First-principles data

PBEsol+DMFT gives Cu2SiSe4 (I-42m) (+1.6% biaxial strain in the (110) plane) a coefficient of the T-linear term in the electronic heat capacity of 13.678 mJ/(mol K²).

r2SCAN meta-GGA predicts that magnesium tantalum boride (MgTa$_3$B$_8$) (P6/mmm) has an E above hull of 81 meV atom⁻¹, a crystal binding energy relative to isolated atoms of 6.86 eV/atom, a density of states at the Fermi level of 0.24 per eV per atom, a bare Sommerfeld coefficient of 6.7 mJ/(mol K²), a D$_{calc}$ of 9.78 g cm⁻³ and an energy of formation including the spin-orbit interaction of -0.599 eV/atom.

r2SCAN meta-GGA predicts that Hf$_6$ZrIn intermetallic (Amm2) has an E above hull of 44 meV atom⁻¹, a crystal binding energy relative to isolated atoms of 5.85 eV/atom, a density of states at the Fermi level of 0.81 per eV per atom, a bare Sommerfeld coefficient of 15.28 mJ/(mol K²), a D$_{calc}$ of 11.93 g cm⁻³ and an energy of formation including the spin-orbit interaction of -0.070 eV/atom.

r2SCAN meta-GGA predicts that manganese tantalum selenide (MnTa$_2$Se$_4$) (C2/m) has a S$_{vib}$ at 50 K of 24.5 J/(mol K), a S$_{vib}$ at 100 K of 83.3 J/(mol K), a S$_{vib}$ at 200 K of 179.9 J/(mol K), a S$_{vib}$ at 298 K of 244.3 J/(mol K), a S$_{vib}$ at 600 K of 362.6 J/(mol K) and a S$_{vib}$ at 1000 K of 451.5 J/(mol K).

r2SCAN+rVV10, harmonic, at constant volume gives TiSe3 (P21/m) a harmonic heat capacity C$_V$ at 298 K (r2SCAN) of 93.6 J/(mol K).

r2SCAN+U predicts that copper manganese chromium oxide (CuMn$_2$CrO$_6$) (P1) has a constant-volume heat capacity at 50 K of 14 J/(mol K), a constant-volume heat capacity at 100 K of 58 J/(mol K), a constant-volume heat capacity at 200 K of 141 J/(mol K), a constant-volume heat capacity at 298 K of 187 J/(mol K), a constant-volume heat capacity at 600 K of 231 J/(mol K) and a constant-volume heat capacity at 1000 K of 242 J/(mol K).

r2SCAN meta-GGA gives PdAu$_3$In$_2$ intermetallic (C2/m) an E above hull of 76 meV atom⁻¹, a crystal binding energy relative to isolated atoms of 3.42 eV/atom, a density of states at the Fermi level of 0.28 per eV per atom, a bare Sommerfeld coefficient of 3.96 mJ/(mol K²), a D$_{calc}$ of 13.61 g cm⁻³ and an energy of formation including the spin-orbit interaction of -0.221 eV/atom.

r2SCAN meta-GGA gives TiTa3C4 (Pm-3m) a mass-specific heat capacity at room temperature of 0.234 J/g·K and an electronic contribution to the heat capacity of 1.6 J/(mol K).

PET-OMAD-S (machine-learned potential) gives Pt2CuAl (Pmmm) a minimum optical phonon frequency ω$_{min}$ at the Γ point (imaginary modes negative) of 84.73 cm-1, a direction-averaged CLTE at room temperature of 11.05 ppm/K, a Grüneisen parameter at room temperature of 2.345, a constant-pressure heat capacity (Cp) at room temperature of 95.64 J/(mol K) and an entropy (298.15 K) of 135.68 J/(mol K).

r2SCAN+rVV10 gives SrGeSe$_2$ (C2/c) a S$_{vib}$ at 50 K of 28.8 J/(mol K), a S$_{vib}$ at 100 K of 72.0 J/(mol K), a S$_{vib}$ at 200 K of 132.0 J/(mol K), a S$_{vib}$ at 298 K of 170.0 J/(mol K), a S$_{vib}$ at 600 K of 238.8 J/(mol K) and a S$_{vib}$ at 1000 K of 289.2 J/(mol K).

r2SCAN meta-GGA gives LaIrZn intermetallic (Pnma) an E above hull of 8 meV atom⁻¹, a crystal binding energy relative to isolated atoms of 4.85 eV/atom, a density of states at the Fermi level of 0.46 per eV per atom, a bare Sommerfeld coefficient of 3.27 mJ/(mol K²), a D$_{calc}$ of 10.61 g cm⁻³ and an energy of formation including the spin-orbit interaction of -0.650 eV/atom.

PET-OMAD-S (machine-learned potential) gives titanium aluminum nitride (TiAlN$_2$) (P4/mmm) a direction-averaged CLTE at room temperature of 5.521 ppm/K, a Grüneisen parameter at room temperature of 1.149, a constant-pressure heat capacity (Cp) at room temperature of 71.12 J/(mol K) and an entropy (298.15 K) of 52.28 J/(mol K).

r2SCAN meta-GGA gives Pd$_4$Pt$_2$Zn intermetallic (C2/m) an E above hull of 9 meV atom⁻¹, a crystal binding energy relative to isolated atoms of 4.40 eV/atom, a density of states at the Fermi level of 1.13 per eV per atom, a bare Sommerfeld coefficient of 18.55 mJ/(mol K²), a D$_{calc}$ of 14.16 g cm⁻³ and an energy of formation including the spin-orbit interaction of -0.222 eV/atom.

r2SCAN+rVV10 gives Cu(O$_2$)F (C222$_1$) an E above hull of 129 meV atom⁻¹, a crystal binding energy relative to isolated atoms of 3.48 eV/atom, a density of states at the Fermi level of 0.12 per eV per atom, a bare Sommerfeld coefficient of 1.12 mJ/(mol K²) and a D$_{calc}$ of 4.66 g cm⁻³.

PBEsol+DMFT gives Pt7Ni4 (P-1) a coefficient of the T-linear term in the electronic heat capacity of 87.21 mJ/(mol K²).

r2SCAN+rVV10, harmonic predicts that SiB$_2$CS$_2$ (R3m) has a high-to-low edge ratio of the lowest-lying vibrational band gap at the r2SCAN level (1 if no gap opens) of 1.04, a r2SCAN zero-point vibrational energy of 99.1 meV atom⁻¹ and a r2SCAN vibrational entropy at 298 K of 64.8 J/(mol K).

r2SCAN meta-GGA predicts that Zr6CoCu (I4/mmm) has an E above hull of 31 meV atom⁻¹, a crystal binding energy relative to isolated atoms of 5.44 eV/atom, a density of states at the Fermi level of 0.69 per eV per atom, a bare Sommerfeld coefficient of 12.96 mJ/(mol K²) and a D$_{calc}$ of 6.95 g cm⁻³.

GGA-PBEsol predicts that silica (SiO2) (I4$_1$/amd) has a minimum optical phonon frequency ω$_{min}$ at the Γ point (imaginary modes negative) of 336.1 cm-1, a direction-averaged CLTE at room temperature of 3.504 ppm/K, a Grüneisen parameter at room temperature of 0.893, a constant-pressure heat capacity (Cp) at room temperature of 43.29 J/(mol K) and an entropy (298.15 K) of 28.710 J/(mol K). When SiO2 (alpha-quartz, P3121) is measured, the Grüneisen parameter is 0.703 (298 K). When SiO2 (amorphous, silica glass) is measured, the linear thermal expansion coefficient is 0.55 10⁻⁶/K. When SiO2 (quartz α) is measured, the heat capacity is 44.43 J/(mol K). When SiO2 (quartz, P3121) is measured, the standard entropy is 41.84 J/(mol K) (298.15 K).

PET-MAD, harmonic, on a structure that the potential relaxed and DFT didn't predicts that zirconium ruthenium phosphide (ZrRuP$_2$) (Pnma) has an ω$_{upper}$/ω$_{lower}$ of the lowest phonon gap (MLIP, 1 if none) of 1.03, a ZPE (MLIP) of 48.4 meV atom⁻¹ and a vibrational entropy at 298 K from a machine-learning potential of 93.2 J/(mol K).

PBEsol+DMFT gives TiCr2VC2 (P63/mmc) (on the lattice of TiCr2AlC2) a coefficient of the T-linear term in the electronic heat capacity of 17.856 mJ/(mol K²).

r2SCAN meta-GGA predicts that Au$_7$In$_3$ in which tin replaces 7 of 18 indium atoms (remark: it fails the test of stability) has a volume change relative to the constituent elements of -2.46 %, a formation enthalpy of -0.122 eV/atom and a ΔE vs. competing phases of 0.028 eV/atom.

r2SCAN meta-GGA gives Y$_3$Mg$_3$Rh$_2$Ir intermetallic (P$\bar{6}$2m) an E above hull of 13 meV atom⁻¹, a crystal binding energy relative to isolated atoms of 4.61 eV/atom, a density of states at the Fermi level of 0.49 per eV per atom, a bare Sommerfeld coefficient of 10.44 mJ/(mol K²), a D$_{calc}$ of 6.62 g cm⁻³ and an energy of formation including the spin-orbit interaction of -0.660 eV/atom.

r2SCAN+rVV10 gives potassium protactinium neptunium sulfide (K$_4$PaNp$_3$S$_8$) (R$\bar{3}$m) an E above hull of 17 meV atom⁻¹, a crystal binding energy relative to isolated atoms of 5.01 eV/atom, a density of states at the Fermi level of 0.28 per eV per atom, a bare Sommerfeld coefficient of 10.4 mJ/(mol K²), a D$_{calc}$ of 5.30 g cm⁻³ and an energy of formation including the spin-orbit interaction of -1.828 eV/atom.

r2SCAN meta-GGA predicts that TiCoIrGa intermetallic (F$\bar{4}$3m) has an E above hull of 0.0 meV atom⁻¹, a crystal binding energy relative to isolated atoms of 5.57 eV/atom, a density of states at the Fermi level of 0.30 per eV per atom, a bare Sommerfeld coefficient of 2.88 mJ/(mol K²), a D$_{calc}$ of 11.33 g cm⁻³ and an energy of formation including the spin-orbit interaction of -0.717 eV/atom.